| compound | symmetry | functional | result |
|---|---|---|---|
| Ba$_{2}$Ag$_{5}$GaAl$_{4}$ | No. 38 | r2SCAN | unit cell volume (24 atoms) 530.4 Å³ |
| L10 PtFe | P4/mmm | MEAM (force field) | unit cell volume 26.67 Å³; number of atoms in the cell 2; volume per atom 13.34 Å³ |
| Sn$_{2}$ZnTe$_{3}$ | No. 164 | PBE | unit cell volume (6 atoms) 177.1 Å³; volume per atom 29.52 Å³ |
| Ga$_{2}$AlP$_{3}$ | No. 20 | GFN1-xTB (tight binding) | conventional cell volume (24 atoms) 530.4 Å³ |
| Y3Co7Au2 | Pmma | r2SCAN | volume of the conventional unit cell (24 atoms) 394.1 Å³ |
| Pb$_{2}$Cd$_{2}$S$_{3}$Se | No. 25 | WC | cell volume V 241.7 Å³; number of formula units Z 1 |
| KMnScSe3 | Cmcm | r²SCAN+rVV10 | conventional cell volume (Z = 4) 605.3 Å³; volume per atom 25.22 Å³ |
| NaLi$_{2}$Al$_{3}$Sb$_{2}$Te$_{2}$Br$_{2}$ | No. 115 | r²SCAN+rVV10 | cell volume (Z = 1) 351.4 Å³; volume per atom 29.28 Å³ |
| Si4GeC3 | P-43m | PET-OMat-S (machine-learned potential) | unit cell volume 102.9 Å³; number of formula units Z 1 |
| Cu$_{2}$SnCl$_{6}$ | No. 148 | r²SCAN+D3(BJ) | volume of the conventional unit cell (hexagonal axes, Z = 3) 610.6 Å³ |
| tetragonal YNbO$_{4}$ | - | r2SCAN | cell volume V (Z = 4) 296.7 Å³; volume per atom 12.36 Å³ |
| LiTl$_{3}$O$_{2}$ | No. 12 | r2SCAN | volume of the conventional unit cell (Z = 4) 537.4 Å³; volume per atom 22.39 Å³ |
| CaHgSn2As2 | P-3m1 | r²SCAN+rVV10 | volume of the unit cell 158.1 Å³; number of atoms in the cell 6; volume per atom 26.35 Å³ |
| TiZr$_{3}$Pd$_{2}$ | No. 99 | r²SCAN+SOC | volume of the conventional unit cell 114.1 Å³; number of atoms in the cell 6; volume per atom 19.01 Å³ |
| La$_{2}$InGa$_{3}$Al$_{4}$ | No. 38 | MACE-MPA-0 (machine-learned potential) | unit cell volume (20 atoms) 428.3 Å³ |
| U$_{2}$PN$_{2}$ | No. 164 | PET-OMat-S (machine-learned potential) | unit cell volume 81.02 Å³; number of formula units Z 1 |